r²SCAN gives Al2 Li1 Pd1 (space group Fm-3m, #225) a wavenumber shift per unit pressure of the highest-lying mode of 5.0 cm-1/GPa, a Grüneisen parameter γi of the highest-wavenumber mode of 1.32, a lowest mode Grüneisen constant from 50 cm-1 upwards of 1.32 and a B of 115 GPa.
r²SCAN predicts that TiCu2 (space group Cmcm) has a wavenumber shift per unit pressure of the highest-lying mode of 3.3 cm-1/GPa, a Grüneisen parameter γi of the highest-wavenumber mode of 1.82, a lowest mode Grüneisen constant from 50 cm-1 upwards of 1.1 and a B of 149 GPa.
r2SCAN+rVV10 predicts that In1 S3 Si1 (space group P-31m, #162) has a wavenumber shift per unit pressure of the highest-lying mode of 3.7 cm-1/GPa, a Grüneisen parameter γi of the highest-wavenumber mode of 0.17, a lowest mode Grüneisen constant from 50 cm-1 upwards of -0.2 and a B of 27 GPa.
r²SCAN predicts that DyNi4Cd (space group F-43m) has a wavenumber shift per unit pressure of the highest-lying mode of 5.0 cm-1/GPa, a Grüneisen parameter γi of the highest-wavenumber mode of 2.44, a lowest mode Grüneisen constant from 50 cm-1 upwards of 0.8 and a B of 146 GPa.
r²SCAN gives antifluorite Li2O a wavenumber shift per unit pressure of the highest-lying mode of 6.9 cm-1/GPa, a Grüneisen parameter γi of the highest-wavenumber mode of 1.10, a lowest mode Grüneisen constant from 50 cm-1 upwards of 1.1 and a B of 87 GPa. When it is measured, the bulk modulus is 90 GPa (anti-fluorite).
r²SCAN predicts that hcp Ni (space group P6_3/mmc, #194) has a wavenumber shift per unit pressure of the highest-lying mode of 3.1 cm-1/GPa, a Grüneisen parameter γi of the highest-wavenumber mode of 2.26, a lowest mode Grüneisen constant from 50 cm-1 upwards of 0.6 and a B of 213 GPa. Experimentally, Ni (fcc, Fm-3m) has a bulk modulus of 180 GPa.
r²SCAN gives MgIn (space group P4/mmm) a wavenumber shift per unit pressure of the highest-lying mode of 8.2 cm-1/GPa, a Grüneisen parameter γi of the highest-wavenumber mode of 1.93, a lowest mode Grüneisen constant from 50 cm-1 upwards of 1.9 and a B of 47 GPa.